AgCuZnSiTe4 in I-4 by TASK => calculated bandgap energy 1.4 eV